Simulation summary

r2SCAN+rVV10 with HSE06 band edges run on AgCu2PS4(010) [Pmn21] with a LaRh(010) [Cmcm] overlayer (remark: this method failed a lab check: a barrier's change between two metals on one substrate) finished: electron Schottky barrier = 1.20 eV, hole Schottky barrier = 1.30 eV
r2SCAN run on tetragonal Ca2ZnAl7 (P-4m2, No. 115) finished: calcium 3d density of states at the Fermi energy per eV per calcium atom = 0.19, zinc 3d density of states at the Fermi energy per eV per zinc atom = 0.009, aluminum 3p density of states at the Fermi energy per eV per aluminum atom = 0.18
r2SCAN run on monoclinic Sr2TaN3 (C2/c, No. 15) finished: average electron effective mass = 1.70 mₑ
r2SCAN run on monoclinic LuY3O6 (C2, No. 5) (remark: signs depend on the cell's orientation) finished: e14 component of the piezoelectric stress tensor = 0.01 C/m², e16 component of the piezoelectric stress tensor = 0.02 C/m², e21 component of the piezoelectric stress tensor = 0.02 C/m², e22 component of the piezoelectric stress tensor = 0.03 C/m², e23 component of the piezoelectric stress tensor = 0.06 C/m², e25 component of the piezoelectric stress tensor = 0.00 C/m²
HSE06 run on orthorhombic KSi3As3 (Pbam, No. 55), temperature: 300 finished: c-axis lattice thermal conductivity at 300 K from the Boltzmann transport equation with HSE06 = 4.86 W m⁻¹ K⁻¹
r2SCAN+U run on monoclinic Ca2GaMoO6 (P21/c, No. 14) finished: magnitude of the Ga quadrupole coupling constant = 21.6 MHz, position of the highest-frequency peak in the gallium NQR spectrum = 10.8 MHz, principal component of the electric field gradient at the molybdenum site = 6.91 ×10²¹ V/m², electric field gradient asymmetry η at the molybdenum nucleus = 0.33, magnitude of the Mo quadrupole coupling constant = 3.68 MHz, position of the highest-frequency peak in the molybdenum NQR spectrum = 1.08 MHz
r2SCAN run on orthorhombic V2InSn2 (Cmce, No. 64) finished: magnitude of the spin contribution to the vanadium magnetic moment in the presence of SOC = 1.92 μB
r2SCAN, from the optical spectrum run on LiTiO2 (Fd-3m) finished: free-carrier plasma frequency ωp = 1.35 eV
r2SCAN+rVV10 run on triclinic C18H12F4I2N2 (P-1, No. 2) finished: magnitude of the I quadrupole coupling constant = 2229 MHz, position of the highest-frequency peak in the iodine NQR spectrum = 668 MHz
HSE06 run on Al2B4As3P3 (Cm) finished: mixing enthalpy with respect to P3m1 AlB2As3 and P3m1 AlB2P3 = 8.636 meV atom⁻¹
HSE06+SOC run on monoclinic yttrium tantalate (P21/c, No. 14), free holes finished: Seebeck coefficient (1e+18 cm⁻³ doping, 900 K) = 770 uV/K, Seebeck coefficient (1e+19 cm⁻³ doping, 900 K) = 572 uV/K, Seebeck coefficient (1e+20 cm⁻³ doping, 900 K) = 374 uV/K, Seebeck coefficient (1e+21 cm⁻³ doping, 900 K) = 181 uV/K
HSE06+SOC run on orthorhombic CaPt3O6 (Cmmm, No. 65) finished: ratio of a-axis electrical conductivity to relaxation time at 600 K without doping = 0.00029 ×10¹⁸ per Ω m s, ratio of a-axis electrical conductivity to relaxation time at 900 K without doping = 0.010 ×10¹⁸ per Ω m s, b-axis electrical conductivity per relaxation time σ/τ of the undoped material at 600 K = 0.00036 ×10¹⁸ per Ω m s, b-axis electrical conductivity per relaxation time σ/τ of the undoped material at 900 K = 0.014 ×10¹⁸ per Ω m s, ratio of c-axis electrical conductivity to relaxation time at 600 K without doping = 0.0032 ×10¹⁸ per Ω m s, ratio of c-axis electrical conductivity to relaxation time at 900 K without doping = 0.14 ×10¹⁸ per Ω m s
PBEsol run on rhombohedral Ba2NiZn (R3m, No. 160) finished: lowest zone-centre optic mode frequency (negative when imaginary) = 41.31 cm⁻¹
r2SCAN run on orthorhombic YMoB4 (Pbam, No. 55), (211) slab, terminated by YMoB4 over YMoB4 finished: vacuum work function = 4.01 eV
HSE06 run on cubic Cs4NaMn3Br12 (Im-3m, No. 229) finished: calculated bandgap Eg for a single spin orientation = 4.63 eV
r2SCAN run on cubic CoCr2Se4 (Fd-3m, No. 227) finished: mean Co spin moment together with the spin it induces in its surroundings = 2.75 μB, mean Cr spin moment together with the spin it induces in its surroundings = 2.88 μB